First-principles data

Within r2SCAN+rVV10, K$_2$CeScTe$_4$ (P2/m, no. 10) is found to have a mean Bader charge (K) of 0.79 e, a mean Bader charge (Ce) of 1.70 e, a mean Bader charge (Sc) of 1.74 e and a mean Bader charge (Te) of -1.25 e.

Ca$_3$Pd$_2$Ag$_4$ (C2/m, no. 12) was studied in DFT-r2SCAN, where its mean Bader charge (Ca) equals 1.39 e, its mean Bader charge (Pd) equals -0.96 e and its mean Bader charge (Ag) equals -0.56 e.

Li6Po2Se (I4/mmm) was studied in DFT-r2SCAN, where its mean Bader charge (Li) equals 0.88 e, its mean Bader charge (Po) equals -1.74 e and its mean Bader charge (Se) equals -1.79 e.

Mo$_3$Cr$_3$Si$_2$ (R32, no. 155) was studied in DFT-r2SCAN, where its mean Bader charge (Mo) equals 0.03 e, its mean Bader charge (Cr) equals 0.45 e and its mean Bader charge (Si) equals -0.73 e.